First-principles data

ScP (P63/mmc) by HSE06 hybrid DFT -> computed band gap Eg 0.00 eV [measured: ScP (Fm-3m): band gap = 1.1 eV]
AmCl5 (P-1) by r2SCAN+rVV10 -> net magnetic moment μ 1.00 Bohr magnetons per atom
ordered LiSe0.75S0.25 (P3m1) by HLE16 -> orientationally averaged effective hole mass (harmonic average) 1.170 m0
Sr2TlInBr6 (R3) by r2SCAN meta-GGA -> εs 11.3
Pd4Si (Fdd2) by r2SCAN meta-GGA -> 4d-projected local density of states at the Fermi level per eV per palladium atom 0.32, 3p-projected local density of states at the Fermi level per eV per silicon atom 0.34
Hf3O3N2 (Cmcm) by r2SCAN meta-GGA -> volume 13.9 Å^3/atom
MgP4 (P21/c), H in an interstitial position by r2SCAN with HSE06 band edges (remark: further charges may be stable) -> trap level Et − Ev (1−/1+) 1.14 eV, trap depth Ec − Et (1−/1+) 0.07 eV
Ca2BiNbO6 (Cmc21) by r2SCAN meta-GGA -> oxygen 2p occupation number per atom 5.0, oxygen 2p band centre (filled states only, valence band top at zero) -2.36 eV
CaCrTi(PO4)3 (R3c) by HSE06 hybrid DFT -> largest magnitude of the magnetisation integrated over one Cr-centred atomic sphere 2.42 Bohr magnetons
SnWO4 (Ama2) by r2SCANh -> optical permittivity ε_opt 6.09, lowest optical phonon frequency ω_opt(Γ) 46 cm^-1, highest zone-centre vibrational frequency including the LO shift 946 cm^-1
ScAuSn(110) with a Ca3GeO(001) overlayer by r2SCAN+rVV10 -> ideal work of separation 1.70 J/m^2, minimum distance across the interface d_min 2.88 Å, interfacial dipole shift -2.00 eV
K3PuNb2O9 (P-3m1) by r2SCAN meta-GGA -> effective hole mass parallel to the ab plane 4.4 m0, hole effective mass along [001] 13 m0
Nb4GaC2 (Cmcm), (130) surface by r2SCAN meta-GGA -> work function 4.27 eV
KC2N2I (C2/m) by r2SCAN+rVV10 shifted to the HSE06 gap -> refractive index in the long-wavelength limit 1.73, optical permittivity ε_opt 2.99, n(589 nm) 1.76, optical birefringence (λ → ∞) 0.553, birefringence at a wavelength of 589 nm 0.601, Abbe coefficient 30
chalcopyrite BeCN2 (I-42d), carriers: holes, per-atom: 0.1 by DFT (PBEsol) -> Tc at a hole doping level of 0.1 per atom 35.9 K, critical temperature for superconductivity in anisotropic theory under p-type doping of 0.1 holes per atom 44.4 K, EPC constant λ for p-type doping of 0.1 holes/atom 0.77, Allen–Dynes logarithmic average frequency (0.1 holes/atom) 72.5 meV
C14H10CdN6S2 (P-1) by r2SCAN+rVV10 -> mean Bader effective charge QB of Cd 1.27 e, mean Bader effective charge QB of C 0.33 e, mean Bader effective charge QB of N -1.18 e, mean Bader effective charge QB of H 0.10 e, mean Bader effective charge QB of S 0.13 e
R-3m NaTmS2(10-14) on F-43m GaAs(110), fit 2 by r2SCAN+rVV10 -> ideal work of separation 0.529 J/m^2, minimum distance across the interface d_min 2.48 Å, interfacial dipole shift -0.954 eV
largely disordered LaRe in contact with a-HfO2, with 7 interfacial O atoms per nm² by r2SCAN with HSE06 band edges (remark: a learned potential made the glass; doubtful) -> p-type barrier height 4.609 eV
La2PdZn4Al3 (P-4m2) by r2SCAN meta-GGA -> EFG Vzz (La) -3.46 ×10²¹ V/m², ηQ(La) 0.51, modulus of the lanthanum nuclear quadrupole coupling e²Qq/h 17.2 MHz, position of the highest-frequency peak in the lanthanum NQR spectrum 3.60 MHz, EFG Vzz (Pd) 9.74 ×10²¹ V/m², ηQ(Pd) 0.00
SrAgRu2O8 (C2/m) by r2SCAN meta-GGA -> average ruthenium spin moment with its induced spin polarisation included 1.49 Bohr magnetons
Ba7Sn3O2 (Cmmm) by r2SCAN meta-GGA -> volume 33.5 Å^3/atom
kyanite (Al2SiO5) (P-1), +1% biaxial strain in the (001) plane by HSE06 hybrid DFT (remark: doubtful: a label or description may not fit the structure that was computed) -> computed band gap Eg 7.58 eV [measured: unstrained Al2SiO5 (kyanite, P-1): band gap = 9.4 eV (300 K, normal-incidence specular reflectance)]
PdNi3In6 (P3m1), (11-20) surface, 6.6 Å film by SevenNet-0 (machine-learned potential) -> specific surface energy 0.62 J/m^2
MnFe2 (Cmcm) by r2SCAN meta-GGA -> unscreened free-carrier plasma energy ħω_p 5.96 eV, minimum unscreened plasma energy over polarizations 5.58 eV, lowest plasmon energy 15.11 eV, LSPR quality factor −ε′/ε″ (λ = 633 nm) 0.07, percentage of solar radiation absorbed by an opaque slab 39 %, visible light transmission (VLT) through a 10 nm film 26 %